Simulation summary

PET-OMAD-S+D3(BJ) (machine-learned potential) gives K2CdCl2Br2 [I4/mmm] a unit cell volume (14 atoms) of 414.1 Å³ and a volume per atom of 29.58 Å³. DFT (LDA) predicts that B2 RhAl has a cell volume V of 25.74 Å³ and a number of atoms in the cell of 2. DFT-PBEsol gives Cd3SnSe2Te2 [Pmmm] a unit-cell volume (Z = 1) of 205.1 Å³. r2SCAN+rVV10 gives LiVP2Se6 [C2] a unit cell volume of 455.2 Å³, a number of atoms in the cell of 20 and a volume per atom of 22.76 Å³. vdW-DF-C09 predicts that SnVS4 [P2/m] has a conventional cell volume of 117.9 Å³, a number of atoms in the cell of 6 and a volume per atom of 19.66 Å³. r2SCAN+rVV10 gives RbKSnI6 [I-4] a unit cell volume of 742.5 Å³ and a number of formula units Z of 2. DFT-PBEsol predicts that Ir2PtNi [I-4m2] has a unit-cell volume of 107.4 Å³ and a number of atoms in the cell of 8. hybrid DFT (HSE06) predicts that Mg2LuBiO6 [R3] has a volume of the unit cell (hexagonal axes, 30 atoms) of 359.8 Å³. DFT (LDA) predicts that Sn2BiTaO6 [R-3] has a volume of the unit cell (hexagonal axes) of 420.6 Å³ and a number of atoms in the cell of 30. DFT (r2SCAN) gives BaIr2B2 [Fddd] a volume of the conventional unit cell of 644.0 Å³ and a number of formula units Z of 8. r2SCAN+rVV10 predicts that Pb2CdS3 [P21/m] has a cell volume V (Z = 2) of 288.6 Å³. DFT (r2SCAN) predicts that BiGaSeO6 [P-31c] has a unit cell volume of 216.4 Å³ and a number of atoms in the cell of 18. vdW-DF-C09 predicts that trigonal Te [P3121] has a unit-cell volume of 96.87 Å³ and a number of atoms in the cell of 3. DFT (r2SCAN) gives Ba9Sn11O30 [P1] a unit cell volume of 704.5 Å³ and a number of formula units Z of 1. SevenNet-l3i5 (machine-learned potential) gives KSrFe4As4 [C2/m] a volume of the unit cell (Z = 2) of 379.0 Å³ and a volume per atom of 18.95 Å³. SevenNet-l3i5 (machine-learned potential) predicts that Sn3PbCl8 [Cm] has a conventional cell volume (24 atoms) of 752.3 Å³. Stillinger-Weber (force field) gives Cd6Zn3HgSe2Te8 [C2] a cell volume V of 1236 Å³ and a number of formula units Z of 2. r2SCAN+rVV10 predicts that RbHg2TcBr8 [P-1] has a unit cell volume of 373.3 Å³, a number of atoms in the cell of 12 and a volume per atom of 31.11 Å³. DFT (LDA) gives InP a unit cell volume (8 atoms) of 199.2 Å³. MACE-MPA-0 (machine-learned potential) predicts that Mg2BC2 [I4/mmm] has a volume of the conventional unit cell (Z = 2) of 116.9 Å³. r2SCAN+rVV10 predicts that C16H40CuN14 [I4/m] has a unit-cell volume (Z = 2) of 1231 Å³. r2SCAN+rVV10 gives BSe [P-3m1] a volume of the unit cell (4 atoms) of 65.91 Å³. r2SCAN+rVV10 gives 2H-MoSe2 [P63/mmc] a unit cell volume of 123.9 Å³ and a number of atoms in the cell of 6. r2SCAN+U predicts that Rb2KFeF6 [Fm-3m] has a unit cell volume (Z = 4) of 698.4 Å³.